First-principles data

| formula | symmetry | method | remark | result |
|---|---|---|---|---|
| Mg2BeZn2Te5 | I-4m2 | r2SCAN | - | volume of the unit cell 585.1 Å³; number of atoms in the cell 20; volume per atom 29.25 Å³ |
| Ir4NbV3 | I4/mmm | optPBE-vdW | - | volume of the unit cell 233.9 Å³; number of atoms in the cell 16 |
| Fe2CoNi | F222 | MEAM (force field) | - | volume of the unit cell (Z = 4) 183.7 Å³ |
| Rb11Ag3O5 | R-3m | r²SCAN+rVV10 | - | volume of the unit cell (hexagonal axes) 2867 Å³; number of formula units Z 6 |
| CuC2NH2Br | P-1 | r²SCAN+rVV10 | - | volume of the unit cell 185.2 Å³; number of formula units Z 2 |
| Ca3Ir2B | C2/c | PBEsol | - | volume of the unit cell (24 atoms) 513.4 Å³ |
| IrAlO4 | Pmmn | r2SCAN | - | volume of the unit cell (24 atoms) 235.2 Å³ |
| SrAu2Si2 | I4/mmm | PET-OMAD-S (machine-learned potential) | - | volume of the unit cell 193.7 Å³; number of formula units Z 2 |
| Ba2FeZrO6 | Fm-3m | r²SCAN+U | - | volume of the unit cell (Z = 4) 542.0 Å³ |
| PbCdSn2Te4 | Imma | PET-OMat-S (machine-learned potential) | - | volume of the unit cell (Z = 4) 1042 Å³ |
| ZnSc2PbO6 | P-6m2 | r2SCAN | - | volume of the unit cell 125.8 Å³; number of atoms in the cell 10 |
| MnTaN2 | P-6m2 | PET-OMat-S (machine-learned potential) | not the ground state | volume of the unit cell 40.49 Å³; number of atoms in the cell 4 |
| titanium diantimonide | I4/mcm | r²SCAN+rVV10 | - | volume of the unit cell 257.0 Å³; number of atoms in the cell 12 |
| A-site-ordered BaYMn2O6 | C2/m | PBE+U | - | volume of the unit cell 482.8 Å³; number of atoms in the cell 40 |
| GeHfO4 | P2_1/m | MACE-MPA-0 (machine-learned potential) | - | volume of the unit cell 219.4 Å³; number of formula units Z 2 |
| AgRh5S8 | F-43m | r2SCAN | - | volume of the unit cell 993.4 Å³; number of atoms in the cell 56 |